Calculated properties

Tl₃RuBr₆ in P2₁/c; r2SCAN+rVV10; EFG V_zz (Ru) 15.5 ×10²¹ V/m²; EFG asymmetry (Ru) 0.79; Ru quadrupolar coupling magnitude 173 MHz; highest zero-field quadrupole resonance frequency of the Ru nuclei 47.3 MHz